Crystal	Space group	Method	Plasma frequency [eV]	Square root of the mean-square Fermi velocity [×10⁵ m/s]	Resistivity–mean free path product (ρλ) [×10⁻¹⁶ Ω m²]	Lowest free-carrier plasma energy [eV]	max. plasma freq. [eV]	Best-axis ρλ [×10⁻¹⁶ Ω m²]
Y3AuZn3	Imm2	r²SCAN	3.56	3.94	16.5	2.21	4.37	11.2
VRh6Pt5	Cmmm	r²SCAN	5.31	3.92	7.55	4.79	5.56	7.04
YAlSn2	P4/mmm	r²SCAN	6.97	10.5	11.1	6.95	6.97	11.1
ZrCrSi2	Immm	r²SCAN	1.97	2.44	33.4	1.83	2.18	26.5
LaCoZn	P-62m	r²SCAN	2.09	2.28	29.7	1.95	2.35	25.3
MgPd7Se2	I4/mmm	r²SCAN	3.83	3.58	14.2	3.67	4.13	13.7
LaMgPd6	P4/mmm	r²SCAN	3.85	3.66	14.7	3.68	3.94	14.5
Cu6ZnGa2	C2/m	r²SCAN	8.56	11.6	7.94	8.29	8.97	7.26